Calculated properties

SrFe4O7 in P312 by HSE => calculated band gap 3.20 eV
Ag₂Nb(S₂)(P₂S₆) in #62, on the r2SCAN structure by G₀W₀@r²SCAN => calculated band gap 2.88 eV
LiLuScTaO₆ in #7 by an optimally tuned hybrid with spin-orbit coupling => calculated band gap 6.52 eV
K₂MgV₂O₇ in #136 by HSE => calculated band gap 5.32 eV
Au₄AlGa₃O₈ in #1 by HSE12 => calculated band gap 1.37 eV
Ti4Co3Pd in R-3m by r²SCAN => calculated band gap 0.00 eV
CS₁₄ in #166 by HSE06+D3 => calculated band gap 3.63 eV
K₂CuAgHf₂Se₆ in #38 by rev-vdW-DF2 => calculated band gap 0.40 eV
Ca₂Ni₆SiP in #166 by r²SCAN => calculated band gap 0.00 eV
PbSCl in #12 by HSE => calculated band gap 2.15 eV
BaSb2S4 in Cmcm by r²SCAN+rVV10 => calculated band gap 0.39 eV
Pb₂SnSTeSe in #44 by HSE => calculated band gap 0.52 eV
Mg₂Zn₃STe₄ in #160, +1% biaxial strain in the (11-20) plane by CAM-B3LYP => calculated band gap 4.47 eV
C28H32ClCuN8S4 in I-4 by HSE => calculated band gap 3.79 eV
Ag₂CuPO₄ in #1 by HSE => calculated band gap 1.63 eV
Ti₃Au in #123 by HSE => calculated band gap 0.00 eV [expt.: Ti3Au (A15, Pm-3n): band gap = 0 eV (a metal, no gap)]
rock-salt AgCl in Fm-3m by RS-DDH => calculated band gap 2.88 eV [expt.: band gap = 3.2 eV (indirect)]
FrHg3F7 in C2/m by HSE => calculated band gap 2.92 eV
WVSi₂C₄ in #156 by OFR2 => calculated band gap 0.00 eV
USiSe(100) surface in #139, 3.9 Å film by r²SCAN => calculated band gap 0.00 eV
Tl₃BiF₆ in #14 by HSE => calculated band gap 4.19 eV
FrSeO2F in P21/m by r²SCAN => calculated band gap 4.02 eV
CsRb2CeI8 in P2/m by HSE => calculated band gap 0.00 eV
rhombohedral Ba₂BiSbO₆, at 2 GPa by MN12-L => calculated band gap 2.56 eV